We ran r2SCAN on ErPaMoO6 [P42nm, No. 102] and found that its density of states effective mass for electrons is 6.8 m₀, its effective conduction band density of states (300 K) is 4.5e+20 cm^-3, its ΔE to next CB (same spin) is 0.00 eV, its energy of the opposite-spin conduction band minimum above the CBM is 0.74 eV, its effective hole mass is 14 m₀ and its hole DOS mass mdh is 8.8 m₀. When CuSeO3 [P-1, No. 2] is calculated with r2SCAN, the density of states effective mass for electrons is 9.5 m₀, the effective conduction band density of states (300 K) is 7.4e+20 cm^-3, the ΔE to next CB (same spin) is 0.16 eV, the effective hole mass is 22 m₀, the hole DOS mass mdh is 13 m₀ and the effective valence band density of states (300 K) is 1.1e+21 cm^-3.